Calculated properties

| crystal | space group | functional | remark | net magnetic moment [μB/formula unit] |
|---|---|---|---|---|
| Sc3Ti2Ga3 | P63/mcm | GGA-PBE | - | 0.00 |
| CdCl₄Ni | C2/m | HSEsol | other calculations of this phase find no net moment | 2.00 |